First-principles data

When monoclinic CdSbS₂Br (C2/m, monoclinic) (evaluated at temperature T = 300 K) is calculated with r2SCAN+rVV10, the median speed of heat-carrying phonons along the lowest-κ direction is 1.1 km/s and the median lifetime of heat-carrying phonons along the direction of lowest thermal conductivity is 10 ps. We ran DFT-r2SCAN on orthorhombic AlPdCsF₆ (Pnma, orthorhombic) (evaluated at temperature T = 300 K) and found that its median v_g of heat-carrying phonons along the κ_max direction is 1.8 km/s and its median relaxation time τ of the heat carriers in the direction of maximum thermal conductivity is 0.60 ps. When BaSiTeO6 (P312) (at 600 K) is calculated with DFT-r2SCAN, the median v_g of heat-carrying phonons along the κ_max direction is 2.2 km/s and the median relaxation time τ of the heat carriers in the direction of maximum thermal conductivity is 4.2 ps. We ran r2SCAN+rVV10 on orthorhombic ErSCl (Pmmn, orthorhombic) (evaluated at temperature T = 300 K) and found that its median speed of heat-carrying phonons along the lowest-κ direction is 0.99 km/s and its median lifetime of heat-carrying phonons along the direction of lowest thermal conductivity is 34 ps. We ran DFT-r2SCAN on orthorhombic AgCaAsO₄ (Cmcm, orthorhombic) (evaluated at temperature T = 300 K) and found that its median v_g of heat-carrying phonons along the κ_max direction is 2.4 km/s and its median relaxation time τ of the heat carriers in the direction of maximum thermal conductivity is 2.5 ps. When orthorhombic CaLuO₄B (Pnma, orthorhombic) (evaluated at temperature T = 600 K) is calculated with DFT-r2SCAN, the median speed of heat-carrying phonons along the lowest-κ direction is 2.3 km/s and the median lifetime of heat-carrying phonons along the direction of lowest thermal conductivity is 3.5 ps. We ran r2SCAN+rVV10 on rhombohedral Na₂TeBr₆ (R3̄, rhombohedral) (evaluated at temperature T = 300 K) and found that its median v_g of heat-carrying phonons along the κ_max direction is 0.98 km/s and its median relaxation time τ of the heat carriers in the direction of maximum thermal conductivity is 5.4 ps.